Computed values

compound & symmetry & theory & unit-cell volume [Å³] & number of formula units Z & volume per atom [Å³] \\
\hline
Li2AuCl & Fm-3m & LDA & 266.0 & 4 & 16.62 \\